Q: What does rVV10 give for C6H6N2O2Se [#2] (remark: without LO-TO splitting)?
A: The highest-frequency Γ mode without LO–TO splitting is 3340 cm-1.

Task: estimate the DFT-r2SCAN result for Sr2RhO4 (distrontium rhodate) [#142] (remark: without LO-TO splitting).
Answer: highest-frequency Γ mode without LO–TO splitting 659 cm-1